Simulation summary

LaGeCl7 (P-3) by HSEsol => unit-cell volume 756.7 Å³, number of formula units Z 2
BaLu2O3 (P-3m1) by DFT-PBEsol => unit-cell volume 88.65 Å³, number of formula units Z 1
TiTaNbN3 (Imm2) by LAK => unit-cell volume (12 atoms) 127.6 Å³
Rh2AlSi (P4/mmm) by DFT-r2SCAN => unit-cell volume (4 atoms) 52.36 Å³, volume per atom 13.09 Å³